{"compound": "MgZnO2", "space_group": "R3m", "method": "PET-OMat-S (machine-learned potential)", "unit cell volume (hexagonal axes) [Å³]": 147.8, "number of formula units Z": 3}
{"compound": "tetragonal Ba2MgIn3Ge4", "space_group": "P-4m2", "method": "DFT-r2SCAN", "unit cell volume [Å³]": 265.5, "number of formula units Z": 1}
{"compound": "CSi3", "space_group": "R3m", "method": "GFN1-xTB (tight binding)", "unit cell volume (hexagonal axes, Z = 3) [Å³]": 195.3}
{"compound": "orthorhombic BC2N", "space_group": "Pmm2", "method": "DFT (LDA)", "unit cell volume [Å³]": 23.09, "number of atoms in the cell": 4, "volume per atom [Å³]": 5.773}
{"compound": "tetragonal CaFe3O4", "space_group": "I-42m", "method": "DFT-r2SCAN", "unit cell volume (Z = 2) [Å³]": 188.3}
{"compound": "Co2FeGa", "space_group": "Pm-3m", "method": "DFT-PBE", "unit cell volume (16 atoms) [Å³]": 188.0}
{"compound": "Ba3MgTa2O9", "space_group": "P-3m1", "method": "DFT-PBE", "unit cell volume [Å³]": 210.2, "number of formula units Z": 1}
{"compound": "Cs2RbInF6", "space_group": "Fm-3m", "method": "DFT-r2SCAN", "unit cell volume (Z = 4) [Å³]": 847.6, "volume per atom [Å³]": 21.19}